DFT results

Formula  Symmetry  System  measured  Functional  Remark  Result
iron(III) tellurate  No. 136  -  -  r2SCAN+U  -  rate of change of the top mode's frequency with pressure 5.5 cm-1/GPa; Grüneisen parameter of the highest-frequency mode 1.44; minimum phonon Gruneisen parameter with a low-frequency cutoff of 50 cm-1 -5.1; bulk modulus (K) 201 GPa
intermetallic Co2Sn3  No. 116  ε_biax = -1% in the (001) plane  -  MACE-MPA-0 (machine-learned potential)  -  energy difference ΔE with respect to the unstrained lattice 2.052 meV atom⁻¹; average in-plane stress (tensile positive) -1.835 GPa
intermetallic HfZn3  No. 194  -  -  MS2  -  density of states within about 0.2 eV of the Fermi energy 0.410 states/eV per atom
intermetallic Mg6Cd2Ga  No. 189  -  -  r²SCAN  -  heat of formation -0.12 eV per atom
wurtzite aluminium nitride  -  hydrogen-magnesium pair (H(i)–Mg(Al))  -  PBE0  -  binding energy for Mg(Al)[0] + H(i)[+] ⇌ (Mg(Al)–H(i))[+] (positive means attraction) 0.58 eV; binding energy for Mg(Al)[-] + H(i)[+] ⇌ (Mg(Al)–H(i))[0] (positive means attraction) 1.14 eV; binding energy for Mg(Al)[-] + H(i)[-] ⇌ (Mg(Al)–H(i))[2-] (positive means attraction) -0.41 eV
monoclinic hafnium oxide (10-1) with a rhombohedral Pt3Te4(0001) overlayer  -  -  -  r2SCAN+rVV10  -  shortest distance across the interface 2.74 Å; interfacial dipole energy -0.410 eV
HfGeSi  No. 63  -  -  r²SCAN  -  plasma frequency ωp 4.07 eV; RMS Fermi velocity 7.05 ×10⁵ m/s; product of electrical resistivity ρ and carrier mean free path λ 22.0 ×10⁻¹⁶ Ω m²; lowest plasma frequency ωp 2.53 eV; maximum Drude plasma frequency 4.76 eV; ρλ product along the best axis 16.7 ×10⁻¹⁶ Ω m²
AcMn2SnO6  P1  -  -  r2SCAN+U  -  effective mass mn* for electrons 9° away from the c axis 4.8 m_e; effective electron mass at 9° to the a direction 5.0 m_e; conduction-band effective mass 4° off the ac-plane normal 21 m_e
betaI-lithium cobalt orthosilicate  -  T/K = 600  -  r2SCAN+U  -  100 × F_cubic/F_harmonic at classical thermal displacements 24; four-phonon share of heat-carrying phonon scattering in per cent 10; coherences' conductivity κC as a percentage of total lattice thermal conductivity 12
CsBaYWO6  No. 216  temperature: 300  -  Boltzmann equation in PET-MAD, on a structure that the potential relaxed and DFT didn't  -  wave-like tunneling fraction of κL at 300 K from the Boltzmann transport equation with a machine learning potential 7.38 %; Γ_4ph/Γ_total of heat-carrying modes (300 K, BTE, ML potential) 11.7 %; cutoff MFP giving half of the total lattice thermal conductivity at 300 K by the BTE with a machine-learned force field 14.1 nm; κ_lat (a axis, 300 K, MLIP-BTE) 3.20 W m-1 K-1; MLIP-BTE κl ∥ b at 300 K 3.20 W m-1 K-1; lattice thermal conductivity along the c axis at 300 K (BTE, MLIP) 3.20 W m-1 K-1
intermetallic Li6YLuBi4  No. 12  -  -  HISS  -  volume 22.3 A^3/atom
NaBi3O4Br2  Amm2  -  -  r²SCAN  -  conduction-band effective mass 0.54 m_e
intermetallic Mg3Ru2RhSn3  No. 189  -  -  r²SCAN  -  Ru 4d electron count per atom (filled states) 7.8; occupied Ru 4d band center relative to the Fermi level -1.84 eV; Rh 4d electron count per atom (filled states) 8.8; occupied Rh 4d band center relative to the Fermi level -2.31 eV; Sn 5s electron count per atom (filled states) 1.5; occupied Sn 5s band center relative to the Fermi level -7.88 eV
zinc polonide  No. 186  -  -  r2SCAN+rVV10  -  electron effective mass in the ab plane 0.021 m_e; me*[001] 0.025 m_e
osmium(0001) on a titanium nitride (001) substrate  -  -  -  r2SCAN+rVV10  -  work of interfacial separation per unit area 2.74 J m⁻²; Wad (capped at 2γ_metal) 2.74 J m⁻²; contact angle θ 104 °; interlayer distance at the interface 2.28 Å
barium gold telluride BaAu2Te2  No. 62  -  -  r2SCAN+rVV10  -  volume 28.8 A^3/atom
Cs2UO2(NO3)4  No. 14  -  -  HSE  -  calculated minimum direct energy gap 4.04 eV
cubic gallium phosphide (100) with a cubic scandium monoselenide (100) overlayer  -  -  -  r2SCAN+rVV10  -  shortest distance across the interface 2.76 Å; interfacial dipole energy -0.812 eV
bismuth tantalum oxide Bi3TaO7  No. 2  -  Bi3TaO7 (phase not stated): density = 9.327 g/cm³ (from XRD lattice parameters)  r²SCAN  -  E above hull 0.0 meV atom⁻¹; atomisation energy per atom 5.07 eV per atom; ρ 9.30 g cm⁻³; heat of formation with spin-orbit effects included -1.788 eV per atom
dibarium trisilicate  No. 14  -  -  r²SCAN  -  dE_g/dP 57.6 meV/GPa; calculated change in band gap per unit volumetric strain -3.65 eV; calculated volume deformation potential of the minimum direct band gap -3.65 eV; incompressibility K 63.3 GPa
C6H14O5  P21  -  -  r2SCAN+rVV10  -  average atomic basin volume of carbon from Bader analysis 6.9 Å³; average atomic basin volume of hydrogen from Bader analysis 5.0 Å³; average atomic basin volume of oxygen from Bader analysis 14.9 Å³
gallium orthotantalate  No. 30  (001) slab  -  r²SCAN  -  surface energy γ 1.17 J m⁻²
RuBC  No. 11  -  -  mBEEF  doubtful: it includes the strain energy of another functional's geometry  heat of formation 0.38 eV per atom
triberyllium dinitride  No. 206  (111) slab, terminated by 3 Be over 3 Be and 6 Be, from the bulk band edges  -  HSE  -  conduction band minimum below the vacuum level 0.60 eV
cesium scandium sulfide CsScS2  No. 194  using the CsTmS2 cell parameters  -  MACE-MPA-0 (machine-learned potential)  -  Voigt–Reuss–Hill shear modulus 21.60 GPa; Young's modulus (Voigt–Reuss–Hill average) 52.72 GPa; C11 61.82 GPa; C12 18.65 GPa; C13 11.57 GPa; C33 76.27 GPa
Ni4GeVO8  No. 119  -  -  r2SCAN+U  -  ratio of bulk to shear moduli (K/G) 2.57; longitudinal wave speed cL 7.34 km s⁻¹; S-wave velocity VS 3.71 km s⁻¹; average sound speed v_avg 4.16 km s⁻¹; Debye temp. 574 K; theoretical minimum κL 1.8 W m-1 K-1
pentaniobium trisilicide  No. 140  uniaxially strained by +3% along [100], zero transverse strain  -  HISS  -  density of states within about 0.4 eV of the Fermi energy 0.322 states/eV per atom
intermetallic Ag3InGa9  No. 12  -  -  r²SCAN  -  unscreened free-electron (Drude) plasma energy 6.22 eV; minimum unscreened plasma energy over polarizations 5.69 eV; lowest plasmon frequency 12.71 eV; Q_LSP (−ε′/ε″) at 633 nm 1.5; solar absorptance of an opaque sample 15 %; visible light transmission (VLT) through a 10 nm film 12 %
calcium hafnium zirconium phosphide Ca2HfZrP4  No. 10  -  -  HSE  -  density of states within about 0.4 eV of the Fermi energy 0.084 states/eV per atom
W2S3Te  No. 160  -  -  HSE06+D3(BJ)  -  calculated Eg 0.81 eV
intermetallic U2Os2Zn  No. 71  -  -  r²SCAN  -  local magnetic moment on U 1.34 μ_B; local magnetic moment on Os -0.30 μ_B
scandium zirconium nitride Sc5ZrN4  No. 12  (100) slab  -  r²SCAN  on (100), with the saddle 0.13 eV below the gas  r2SCAN NH3(g) dissociative chemisorption barrier 0.00 eV